Q: What does DFT (r2SCAN) give for Li5USe5 (C2/m)?
A: The total magnetic moment per atom is 0.00 Bohr magnetons per atom.

Q: What does DFT (PBEsol) give for TiTa3Nb2Ru6 (P4mm)?
A: The second-order elastic constant C33 is 350.3 GPa, the second-order elastic constant C44 is 81.83 GPa, the VRH Poisson's ratio is 0.344, the polycrystalline P-wave velocity is 5.422 km/s, the shear sound speed (polycrystalline) is 2.645 km/s and the Debye characteristic temperature from elastic data is 356.3 K.

Task: estimate the DFT (r2SCAN) result for a (11-20)-oriented surface of Y3CuSiS7 (P63) (Y (out of YS) termination above Y, S (out of YS) and S).
Answer: computed E_gap at the surface 1.43 eV

Q: What does r2SCAN+rVV10 give for C6H8Cl2N2Ni (P2/c) (at p = 3 GPa)?
A: The longest Cl–neighbour distance in the first coordination sphere is 2.206 angstrom and the relative change in volume ΔV/V_0 is -11.21 %.

Task: estimate the hybrid DFT (HSE06) result for NaAg2AlCl6 (R3).
Answer: wavenumber of the lowest-lying optical phonon at the Brillouin zone centre (negative if imaginary) 15.20 cm-1

Q: What does DFT (r2SCAN) give for CaSc2Te4 (Pnma)?
A: The atomic volume is 30.1 Å^3/atom.

Task: estimate the DFT (r2SCAN) result for Ho3PON4 (I4/mcm) (remark: has imaginary modes; without LO-TO splitting).
Answer: highest-frequency Γ mode without LO–TO splitting 965 cm-1

Q: What does r2SCAN+rVV10 give for Cs2AgNbS4 (Fddd)?
A: The zz component of the Nb electric-field-gradient tensor in its principal axis system is -1.21 ×10²¹ V/m², the asymmetry parameter of the electric field gradient at Nb is 0.21, the abs(C_Q) for Nb is 9.37 MHz, the Nb NQR frequency ν_NQR (highest line) is 1.56 MHz, the zz component of the S electric-field-gradient tensor in its principal axis system is 4.45 ×10²¹ V/m² and the asymmetry parameter of the electric field gradient at S is 0.39.

Task: estimate the r2SCAN with HSE06 band edges result for Ca_Rb in Rb3PdH5 (P4/mbm) (4h site at (0.18, 0.68, 0.5), in equilibrium with the host's decomposition products) (remark: further charges may be stable).
Answer: defect formation enthalpy with the Fermi energy at midgap 0.14 eV

Q: What does r2SCAN with HSE06 band edges give for Al_i in lutetium aluminum garnet (LuAG) (remark: further charges may be stable)?
A: The number of unpaired electrons (q = +3) is 0.00, the number of unpaired electrons (q = +2) is 1 and the number of unpaired electrons (q = +1) is 0.00.

Task: estimate the DFT (r2SCAN) result for the Si_N–Si_N pair in β-silicon nitride (P63/m).
Answer: metastable transition level ε(2+/+) measured from the VBM 0.71 eV, metastable transition level ε(+/0) measured from the VBM 0.34 eV, metastable transition level ε(0/−) measured from the VBM 4.69 eV and metastable transition level ε(−/2−) measured from the VBM 3.94 eV

Task: estimate the r2SCAN+U and HSE06 result for CaLaMnNbO6 (Pc) (remark: signs depend on the cell's orientation).
Answer: piezoelectric strain tensor component d11 2.4 pC/N, piezoelectric strain tensor component d12 -3.2 pC/N, piezoelectric strain tensor component d13 0.2 pC/N, piezoelectric strain tensor component d15 0.1 pC/N, piezoelectric strain tensor component d24 -1.7 pC/N and piezoelectric strain tensor component d26 -1.0 pC/N

Q: What does DFT (r2SCAN) give for AgSnTeO6 (C2/c) (at a temperature of 300 K)?
A: The force from third-order IFCs as % of that from second-order IFCs at classical thermal displacements is 14, the percent 4-phonon contribution to τ⁻¹ of heat-carrying phonons is 8 and the coherence contribution to lattice thermal conductivity in percent is 3.

Q: What does HISS+SOC give for a (010)-oriented surface of ordered Ga0.8Al0.2P0.8Sb0.2 (Cm) (7.9 Å thick)?
A: The surface ionization potential (IP) is 5.92 eV.

Task: estimate the r2SCAN+rVV10 result for In5Bi3 (Cmmm).
Answer: CIELAB lightness 92, a* value 1, CIELAB b* -2 and CIELAB chroma C* 2

Q: What does r2SCAN+rVV10 give for AgGa(IO3)4 (P-1)?
A: The modulus of elasticity in shear is 25.3 GPa, the E is 63.9 GPa, the Poisson's ratio σ is 0.27, the volumetric mass density is 5.73 g cm⁻³, the bulk modulus under hydrostatic loading is 43.5 GPa and the A_U is 0.85.

Task: estimate the hybrid DFT (HSE06) result for La4CrOS6 (Cm).
Answer: computed min. direct gap 2.12 eV

Q: What does DFT (r2SCAN) give for CrNi7 (P-6m2)?
A: The zz component of the Cr electric-field-gradient tensor in its principal axis system is 0.06 ×10²¹ V/m², the asymmetry parameter of the electric field gradient at Cr is 0.00, the abs(C_Q) for Cr is 0.235 MHz and the Cr NQR frequency ν_NQR (highest line) is 0.117 MHz.

Q: What does r2SCAN+SOC give for In_Ir in yttrium iridate (Y2Ir2O7) (Fd-3m) (1/8 substitution)?
A: The density of states within about 0.4 eV of the Fermi energy is 0.376 states/eV per atom.

Task: estimate the DFT (PBEsol) result for Li2AgAsSeS3 (Cm) (+1.2% equibiaxial strain in (100)).
Answer: atomic volume 21.5 Å^3/atom

Task: estimate the DFT (PBEsol) result for SrAgIBr5 (P1).
Answer: nearest-neighbor distance averaged over I atoms 2.694 angstrom

Q: What does DFT (r2SCAN) give for Sn4CdS3Se2 (I4mm) (on the lattice of Pb4CdS3Se2) (remark: without LO-TO splitting)?
A: The highest-frequency Γ mode without LO–TO splitting is 263 cm-1.

Q: What does HSE06+D3(BJ) give for C18H8N4Te2 (C2/m) (-1% biaxial strain in the (001) plane)?
A: The atomic volume is 10.7 Å^3/atom.

Experimentally, Ta (bcc, Im-3m) has a mean surface energy of 2.8 J/m².
Task: estimate the DFT (r2SCAN) result for the (100) surface of Ta (Im-3m) (ending in Ta over Ta).
Answer: surface energy σ 2.67 J/m2

Task: estimate the r2SCAN+rVV10 with HSE06 band edges result for Pnma NiSi(111) on Pnma SrIn2O4(100), fit 2 (remark: this method failed a lab check: a barrier's change between two metals on one substrate).
Answer: n-SBH 0.150 eV and p-SBH 3.34 eV

Q: What does DFT (r2SCAN) give for Co2UN2 (C2/c)?
A: The atomic volume is 12.4 Å^3/atom.

Q: What does r2SCAN shifted to the HSE06 gap give for Sr3MgGe2O8 (C2/c)?
A: The direct-transition absorption onset at α = 1 × 10⁴ cm⁻¹ is 5.81 eV, the computed absorption edge offset above E_g is 0.15 eV, the direct-transition absorption onset at α = 10 × 10⁴ cm⁻¹ is 6.44 eV, the α_dir(589 nm) is 0.00 per μm and the ideal solar cell efficiency for a 0.5 μm thick absorber with direct absorption only is 0.0 %.

In experiments on Y2O3 (Ia-3), the Debye temperature is 460 K (approximate).
Task: estimate the DFT (r2SCAN) result for monoclinic yttrium oxide.
Answer: ω_max 644 cm-1, highest longitudinal-optic mode frequency at the Brillouin zone centre 644 cm-1, average phonon frequency 314 cm-1, first-moment Debye temperature 603 K, largest gap in the phonon spectrum 0 cm-1 and ZPVE 58.5 meV per atom

Task: estimate the DFT (r2SCAN) result for silver(II) fluorosulfate (AgS2O6F2) (P21/c).
Answer: saturation magnetization 0.071 T

Q: What does r2SCAN with spin–orbit coupling give for n-type carriers in CuGa2AsTe2 (I-4m2) (remark: The undoped crystal's own electrons and holes change the coefficient by 10 μV/K or more up to 10¹⁸ per cm³ at 600 K and up to 10¹⁹ at 900 K, and the second set's often at heavier doping and lower temperature too. Those values hang on the gap, and on giving electrons and holes the same relaxation time. r2SCAN usually makes a gap too narrow. HSE06 gives these bands a gap of 0.77 eV)?
A: The thermopower at 600 K for a doping level of 1e+18 cm⁻³ is -353 μV/K, the thermopower at 600 K for a doping level of 1e+19 cm⁻³ is -277 μV/K and the thermopower at 600 K for a doping level of 1e+20 cm⁻³ is -156 μV/K.

Q: What does hybrid DFT (HSE06) give for C7H10N2O5 (P21)?
A: The computed min. direct gap is 5.91 eV and the computed electronic band gap E_g with SOC included is 5.79 eV.

Task: estimate the r2SCAN+rVV10 shifted to the HSE06 gap result for Cs2RbAg3Bi2 (R-3m).
Answer: ordinary refractive index at 589 nm 4.07 and refractive index at 589 nm for light polarized along c 4.95